Calculated properties

Cu2Ge3O8 (C2/m); HSE06 hybrid DFT; E_form -1.35 eV/atom
C2H8AsNO6 (P21/c); r²SCAN+rVV10; number of electrons in occupied 4p states per As atom 1.2; occupied As 4p band centre relative to the VBM -4.71 eV; number of electrons in occupied 2p states per O atom 4.9; occupied O 2p band centre relative to the VBM -2.70 eV; number of electrons in occupied 2p states per N atom 3.9; occupied N 2p band centre relative to the VBM -6.60 eV
Sr5Nb4O15 (strontium niobium oxide) (P-3c1), Sr(3d5/2) photoemission peak; HSE06 hybrid DFT; EB measured from E_VBM 129.29 eV
Cu0.875Ag0.125InSe2 (I-42d), random solid solution; r²SCAN+rVV10; alloy mixing energy E_mix 2.8 meV per atom; regular-solution interaction parameter 0.101 eV per shared site; calculated density 5.77 g cm⁻³; volume expansion relative to Vegard's rule -0.1 %
intermetallic Mn2FePt (P4/mmm); r2SCAN meta-GGA; bulk modulus 149 GPa
zinc-blende CdTe, arsenic hopping between interstitial positions, q=-1; RPA+ on r²SCAN's orbitals (remark: this method missed its lab check); migration energy barrier for 3D percolation 0.55 eV
K3LaCe2S6 (potassium lanthanum cerium sulfide) (C2/m); r²SCAN+rVV10; mean atomic volume 28.2 Å³/atom
Li4RhSnO6 (lithium rhodium tin oxide) (C2); r2SCAN meta-GGA; E above hull 12 meV per atom; cohesive energy per atom 4.48 eV/atom; calculated density 5.03 g cm⁻³; ΔHf (incl. SOC) -1.811 eV/atom
intermetallic Hf2Co2Ir (P4/mbm); r²SCAN + spin-orbit coupling; m_orb(Co) for M ∥ a 0.054 Bohr magnetons
Rb3CePa2O9 (rubidium cerium protactinium oxide) (P-3m1); r2SCAN meta-GGA; mean atomic volume 16.9 Å³/atom
Sn2TeSe6 (C2/m), Te on Sn's site, in the growth that favours it most; r²SCAN+rVV10 with HSE06 band edges (remark: further charges may be stable); formation energy at the VBM for charge state 0 0.03 eV
intermetallic TaPt2, (001) slab, thickness ≈ 8 Å, indexed as {11-20} in the underlying hexagonal cell, Nb substituted for the outermost Ta; HSE06 hybrid DFT; workfunction 3.84 eV
intermetallic SrZnGa (C2/m); r2SCAN meta-GGA; wavelength of the reflectance dip 440 nm; R_min at the reflectivity dip 50 %
GaAl2Sb3 (gallium aluminum antimonide) (Cc), V_Sb defect, Wyck. 4a, frac. coords. 0.12 0.08 0.37, most defect-favoring growth limit; r²SCAN+rVV10 with HSE06 band edges (remark: further charges may be stable); defect formation energy with EF halfway between the VBM and CBM 2.61 eV
C6H4O2N2 (P-1); r²SCAN+rVV10; elastic constant C24 -1.8 GPa; elastic constant C25 -0.1 GPa; elastic constant C26 -0.6 GPa; elastic constant C34 12.2 GPa; elastic constant C35 -0.4 GPa; elastic constant C36 0.4 GPa
SrSnF6 (R-3); r2SCAN meta-GGA; E_form -3.32 eV/atom